Simulation summary

Task: estimate the r²SCAN result for LiCr3O8 (R3) (remark: the magnetic order is undecided).
Answer: net moment 0.25 μB/atom

Q: What does r²SCAN give for CaLuPd2 (P4/mmm)?
A: The net moment is 0.00 μB/atom.

Q: What does r²SCAN give for Y2Sc2Si2C (I4/mmm)?
A: The net moment is 0.00 μB/atom.

Q: What does r²SCAN give for Cs2Hg3Sn2 (P-43m)?
A: The net moment is 0.00 μB/atom.

Q: What does r2SCAN+rVV10 give for AgCoS2 (P63/mmc)?
A: The net moment is 0.00 μB/atom.

Q: What does PBE give for Pd2MnIn (I4/mmm)?
A: The net moment is 0.00 μB/atom.

Task: estimate the r²SCAN result for TiCoAl5 (P4/mmm).
Answer: net moment 0.00 μB/atom

Task: estimate the vdW-DF-cx result for RbBi (Pmma).
Answer: net moment 0.00 μB/atom

Q: What does r2SCANh give for Li2BeGeO4 (Pc)?
A: The net moment is 0.00 μB/atom.

Q: What does r2SCAN+rVV10 give for RaAg2GeSe4 (I222)?
A: The net moment is 0.00 μB/atom.

Q: What does r2SCAN+rVV10 give for CsNbMoTcS3 (P21/m)?
A: The net moment is 0.00 μB/atom.

Task: estimate the r2SCAN+rVV10 result for Rb4I3Br (R-3m).
Answer: net moment 0.00 μB/atom